Calculated properties

* K3Sc4S8 (R-3m): r²SCAN relative contribution of sulfur p orbitals to the density of states at the Fermi energy 94 %